Computed values

r2SCAN+rVV10 predicts that a-Hf0.73Lu0.27O1.865 (remark: a learned potential made the glass) has a density of 9.27 g/cm³.
DFT (r2SCAN) gives Gd2H4S (R-3m, No. 166) an electron effective mass of 1.20 m_e.
DFT (r2SCAN) gives HfZrPtCo (F-43m, No. 216) a density of states within about 0.2 eV of the Fermi level of 0.887 states/eV per atom, a mean Fermi velocity of 3.341 10⁵ m/s, a spin polarisation near the Fermi level of -14.49 %, a shear modulus (Hill average) of 46.39 GPa, a Young's modulus (Hill average) of 127.1 GPa and an elastic constant C11 of 207.1 GPa.
hybrid DFT (HSE06) gives PuOSe (P4/nmm, No. 129) a calculated band gap of 0.37 eV.
r2SCAN+rVV10 predicts that elemental tantalum (Im-3m, No. 229) (shear strain of +2.25% between the [001] and [110] directions) has a density of states within about 0.2 eV of the Fermi level of 1.283 states/eV per atom, a mean Fermi velocity of 6.109 10⁵ m/s, an energy relative to the unstrained cell of 2.036 meV/atom and a shear stress of 1.606 GPa.
hybrid DFT (HSE06) gives substitutional Mg on the Ga site paired with substitutional Mn on the Ga site in wurtzite gallium mononitride a net spin moment (charge +1) of 2 μB, a net spin moment (charge 0) of 3 μB, a net spin moment (charge -1) of 4 μB and a net spin moment (charge -2) of 5 μB.
hybrid DFT (HSE06) gives TlV2SbO8 (Pnma, No. 62) a calculated least direct gap of 4.15 eV, a calculated band gap with spin-orbit coupling of 4.14 eV and a calculated least direct gap with spin-orbit coupling of 4.14 eV.
DFT (r2SCAN) gives Pd2NiPtSi2 (P2_1/m, No. 11) (superlattice with 2/2 periodicity) a formation energy of -0.66 eV/atom.
r2SCAN+rVV10 predicts that Ta2CTeS (P3m1, No. 156) has a states at Fermi level with spin-orbit coupling of 0.19 per eV per atom.
r2SCAN with HSE06 band edges gives Li on Sr's site in Sr2Ti3O8 (C2/m) (in the growth that favours it most) a formation energy with Fermi level in mid gap of 0.49 eV.
DFT (r2SCAN) gives La2ZnRuO6 (R-3) a magnetic moment of 0.20 μB/atom.
DFT (r2SCAN) predicts that LiSr2Ge3 (Fmmm, No. 69) has a formation energy of -0.65 eV/atom.
hybrid DFT (HSE06) predicts that Y2BiO2 (I4/mmm, No. 139) (remark: without LO-TO splitting) has a highest zone-center phonon of 540 cm-1.
HSE06+SOC gives electrons in C2H6Ag2N12 (C2/c) (remark: The electrons are so heavy that they may hop rather than move in bands, which the calculation assumes) a Seebeck coefficient at 600 K (doping 1e+18 per cm³) of -770 μV/K, a Seebeck coefficient at 600 K (doping 1e+19 per cm³) of -572 μV/K, a Seebeck coefficient at 600 K (doping 1e+20 per cm³) of -372 μV/K and a Seebeck coefficient at 600 K (doping 1e+21 per cm³) of -165 μV/K.
r2SCAN+U gives Rb3VF6 (C2/m) a magnetisation of 0.13 T.
r2SCAN+rVV10 predicts that Ba2AlGeP (P21/m) has an electrons per atom (filled shells, Ba 5p) of 6.0, a band centre from the valence band top (filled shells, Ba 5p) of -13.37 eV, an electrons per atom (filled shells, Al 3p) of 2.1, an electrons per atom (filled shells, Ge 4s) of 1.5, a band centre from the valence band top (filled shells, Ge 4s) of -7.62 eV and an electrons per atom (filled shells, Ge 4p) of 3.7.
DFT (r2SCAN) predicts that Mg10Si3O14F4 (Pnnm) has a highest phonon frequency of 1016 cm-1, a highest longitudinal phonon frequency at gamma of 1005 cm-1, a mean phonon frequency of 438 cm-1, a Debye temperature of the mean phonon frequency of 840 K, a widest phonon gap of 49 cm-1 and a zero point energy of 81.4 meV/atom.
r2SCAN+rVV10 shifted to the HSE06 gap predicts that C18H28F6O6Zn (P-1, No. 2) has a refractive index at 589 nm (at 38° from a) of 1.50, a refractive index at 589 nm (at 19° from c) of 1.59 and a refractive index at 589 nm (at 47° from b) of 1.71.
r2SCAN+rVV10 predicts that the nickel(111)–lanthanum indate (001) (orthorhombic perovskite type) interface has a spacing of 1.63 Å.
SevenNet-l3i5 (machine-learned potential) predicts that SmIrPt (Imma, No. 74) has a formation energy of -0.88 eV/atom.
r2SCAN+rVV10 with HSE06 band edges gives a cubic gallium phosphide (100)/orthorhombic barium carbonate (101) junction a valence offset (film less substrate) of 3.39 eV and a conduction offset (film less substrate) of -0.67 eV.
DFT (r2SCAN) gives Sc5TiAs6 (C2/m, No. 12) (remark: metallic, and in good metals electrons carry most of the heat) a bulk over shear modulus of 1.51, a longitudinal sound speed of 6.03 km/s, a transverse sound speed of 3.58 km/s, a mean sound speed of 3.96 km/s, a Debye temperature of 435 K and a minimum lattice thermal conductivity of 1.0 W/(m K).
DFT (r2SCAN) predicts that MgZn2Ga2 (I4/mmm) has a states at the Fermi level per eV per atom of its element (Zn 3d) of 0.008, a states at the Fermi level per eV per atom of its element (Ga 4s) of 0.049 and a states at the Fermi level per eV per atom of its element (Ga 4p) of 0.26.
r2SCAN+rVV10 shifted to the HSE06 gap gives Rb2Li2ZrSe4 (C2/m, No. 12) a calculated onset above band gap of 0.08 eV, an onset of direct absorption at 10 per μm of 2.95 eV, a direct absorption at 589 nm of 5.2 per μm and an efficiency of an ideal solar cell 0.5 μm thick by direct absorption of 26.0 %.
r2SCAN+SOC gives C3H7ClN6 (C2/m, No. 12) a valence spin splitting of 0.00 meV, a valence spin splitting coefficient α of 0.00 eV Å, a conduction spin splitting of 0.00 meV and a conduction spin splitting coefficient α of 0.00 eV Å.
r2SCAN+U predicts that CuMgCoF6 (C2/c, No. 15) has a field gradient Vzz (Cu) of -24.1 ×10²¹ V/m², a field gradient's asymmetry (Cu) of 0.83, a quadrupole coupling size (Cu) of 128 MHz, a highest NQR line (Cu) of 71.2 MHz, a field gradient Vzz (Mg) of -1.49 ×10²¹ V/m² and a field gradient's asymmetry (Mg) of 0.39.
r2SCAN+rVV10 predicts that BiCdCl (Cm, No. 8) has an electron mass (along b) of 0.16 m_e, an electron mass (at 13° from the normal to the bc plane) of 0.21 m_e and an electron mass (at 13° from c) of 0.35 m_e.
r2SCAN+U gives FeMoO3 (R-3, No. 148) a volume of 11.8 Å³/atom.
r2SCAN shifted to the HSE06 gap predicts that CuNbS3 (Pnma, No. 62) has a refractive index at long wavelengths of 3.43, an electronic permittivity of 11.8, a refractive index at 589 nm of 3.49, a birefringence at long wavelengths of 0.624, a birefringence at 589 nm of 0.726 and an onset of direct absorption at 1 per μm of 1.04 eV.
r2SCAN shifted to the HSE06 gap+SOC predicts that Pb4Bi2S7 (R-3m) has a refractive index at 589 nm (across c) of 4.54 and a refractive index at 589 nm (along c) of 4.42.
HSE06+SOC predicts that electrons in AgAuAl2O4 (P-6m2, No. 187) has a highest power factor over relaxation time (300 K) of 4.4 ×10¹⁰ W/(m K² s), a highest power factor over relaxation time (600 K) of 12 ×10¹⁰ W/(m K² s) and a highest power factor over relaxation time (900 K) of 19 ×10¹⁰ W/(m K² s).
DFT (r2SCAN) predicts that Sc2HfGa6 (P6/mmm, No. 191) has a volume of 17.2 Å³/atom.